Simulation summary

DyAl3 (space group Pm-3m) by r²SCAN+rVV10 → r2SCAN+rVV10 work of adhesion Wad with Al(111) 2.36 J m⁻²